Computed values

Al3BC3 [P63/mmc]
functional: a photodiode's simulation (drift-diffusion, with HSE06's gap and AMSET on r²SCAN's bands)
bandwidth-efficiency product (BEP): 0.00 GHz
photodiode quantum efficiency (QE) at 670 nm: 0.00 %